Computed values

formula; space group; method; result
Hf-Ti-Cr compound HfTiCr4; Pmma, #51; HSE06 hybrid DFT; "cell volume (12 atoms) 164.7 Å³; volume per atom 13.72 Å³"
cesium copper manganese bromide (Cs3Cu2MnBr9); P-3m1, #164; r2SCAN+U+rVV10; "conventional cell volume 429.8 Å³; number of atoms in the cell 15"
La-Sn-Pb compound LaSn2Pb; P4/mmm, #123; DFT-LDA; "unit cell volume 107.3 Å³; number of atoms in the cell 4"
copper platinum silicide (Cu2PtSi); Cmcm, #63; r2SCAN meta-GGA; "volume of the conventional unit cell 202.7 Å³; number of formula units Z 4; volume per atom 12.67 Å³"
double perovskite La2FeCrO6; P21/c, #14; r2SCAN+U; "unit cell volume (20 atoms) 240.4 Å³; volume per atom 12.02 Å³"
D022 tantalum trialuminide; -; revTPSS; "unit cell volume (Z = 2) 124.6 Å³; volume per atom 15.57 Å³"
TlBi3O4Br2; Amm2, #38; r2SCAN meta-GGA; "cell volume (20 atoms) 426.6 Å³; volume per atom 21.33 Å³"
yttrium thorium boride (YThB5); P21/c, #14; r2SCAN meta-GGA; "volume of the conventional unit cell 371.3 Å³; number of formula units Z 4; volume per atom 13.26 Å³"